- cubic MoC (F$\bar{4}$3m, cubic): PET-MAD-S 1.6 (machine-learned potential) unit-cell volume 102.6 Å³, number of atoms in the cell 8